Ba3Sb2O (space group Pbam), Sb vacancy, site 4h at 0.11 0.98 0.5 by r2SCAN+rVV10 with HSE06 band edges (remark: further charges may be stable) → number of unpaired spins in charge state +1 0.00, number of unpaired spins in charge state 0 1
Ca5Ga6O14 (calcium gallium oxide) (space group Cmc2_1), Mg_Ga center, site 8b at 0.24 0.1 0.27 by r2SCAN with HSE06 band edges → number of unpaired spins in charge state +2 1, number of unpaired spins in charge state +1 0.00, number of unpaired spins in charge state 0 1, number of unpaired spins in charge state -1 0.00
barium zinc niobate (space group P-3m1), Li_Zn center by r2SCAN with HSE06 band edges → number of unpaired spins in charge state +2 1, number of unpaired spins in charge state +1 0.00, number of unpaired spins in charge state -1 0.00
orthorhombic lithium indium selenide, Li_In center by r2SCAN+rVV10 with HSE06 band edges → number of unpaired spins in charge state 0 0.00, number of unpaired spins in charge state -1 1, number of unpaired spins in charge state -2 0.00
ordered Mg0.25Cd0.75O (space group Pmmm), N_O center, site 1g at 0 0.5 0.5 by r2SCAN with HSE06 band edges → number of unpaired spins in charge state 0 1, number of unpaired spins in charge state -1 0.00
Ag2GeS3 (space group Cmc2_1), S_Ge center by r2SCAN with HSE06 band edges (remark: further charges may be stable) → number of unpaired spins in charge state 0 0.00, number of unpaired spins in charge state -1 1, number of unpaired spins in charge state -2 0.00
Y2TeSe2 (space group Immm), interstitial Te by r2SCAN+rVV10 with HSE06 band edges (remark: further charges may be stable) → number of unpaired spins in charge state +4 0.00, number of unpaired spins in charge state +1 1, number of unpaired spins in charge state 0 0.00, number of unpaired spins in charge state -1 1, number of unpaired spins in charge state -2 0.00
Cu2SiSeS2 (space group Imm2), Si vacancy by r2SCAN with HSE06 band edges (remark: further charges may be stable) → number of unpaired spins in charge state 0 0.00, number of unpaired spins in charge state -1 3, number of unpaired spins in charge state -2 0.00
Ca2TiO4 (calcium titanium oxide) (space group Pnma), V_O center, site 4c at 0.05 0.25 0.72 by r2SCAN with HSE06 band edges (remark: further charges may be stable) → number of unpaired spins in charge state +2 0.00, number of unpaired spins in charge state +1 1, number of unpaired spins in charge state 0 0.00
K5Y2Si4O13F (space group P21/m), S on F's site by r2SCAN with HSE06 band edges → number of unpaired spins in charge state +1 2, number of unpaired spins in charge state 0 1, number of unpaired spins in charge state -1 0.00
Ca4NiO6 (space group R-3c), O vacancy by r2SCAN with HSE06 band edges → number of unpaired spins in charge state +2 0.00, number of unpaired spins in charge state +1 1
Zn3GaAlSe6 (zinc gallium aluminum selenide) (space group R3), Mg_Ga center by r2SCAN with HSE06 band edges (remark: further charges may be stable) → number of unpaired spins in charge state 0 1, number of unpaired spins in charge state -1 0.00
CsNbB2O6 (space group Pmn2_1), Ba_Cs center by r2SCAN with HSE06 band edges (remark: further charges may be stable) → number of unpaired spins in charge state +1 0.00, number of unpaired spins in charge state 0 1
rubidium titanyl phosphate (space group Pna2_1), F_O center, site 4a at 0.22 0.55 0.68 by r2SCAN with HSE06 band edges → number of unpaired spins in charge state +1 0.00, number of unpaired spins in charge state 0 1
BaB2Se4 (space group Cc), Br_Se center, site 4a at 0.1 0.22 0.53 by r2SCAN+rVV10 with HSE06 band edges → number of unpaired spins in charge state +1 0.00, number of unpaired spins in charge state 0 1, number of unpaired spins in charge state -1 0.00
Sr3CaHf4O12 (space group Pm), Li on Ca's site by r2SCAN with HSE06 band edges → number of unpaired spins in charge state +1 0.00, number of unpaired spins in charge state 0 1, number of unpaired spins in charge state -1 0.00